First-principles data

| compound | symmetry | theory | mean electron effective mass [m_e] |
|---|---|---|---|
| orthorhombic potassium gallium hydride (KGaH2) | Cmcm | r²SCAN | 0.15 |